First-principles data

Tl4LaF7 (C2/m) by r2SCAN+rVV10 → unit cell volume (Z = 2) 487.7 Å³
Ge2TeSe (P4/mmm) by r2SCAN+rVV10 → conventional cell volume 96.26 Å³, number of atoms in the cell 4
Zn2LaCu (F-43m) by PBEsol → volume of the conventional unit cell 298.3 Å³, number of formula units Z 4
Pt2Ag (I4/mmm) by PBEsol (remark: doubtful: it relaxed to a cell whose proportions differ from the given one's by over 8%) → unit cell volume (Z = 2) 92.84 Å³, volume per atom 15.47 Å³
AcAg5S4 (P-1) by r2SCAN → cell volume V (10 atoms) 241.7 Å³
MgRuNi2C (P4/mmm) by PBEsol → unit-cell volume 57.04 Å³, number of formula units Z 1, volume per atom 11.41 Å³
PdInSn (F-43m) by LDA → volume of the conventional unit cell 257.4 Å³, number of formula units Z 4
K2LiScCl6 (Fm-3m) by r2SCAN → conventional cell volume 996.2 Å³, number of formula units Z 4, volume per atom 24.91 Å³